Simulation summary

Th2RhP (thorium rhodium phosphide) (space group Cmcm)
functional: r²SCAN
unit cell volume (Z = 4): 390.4 Å³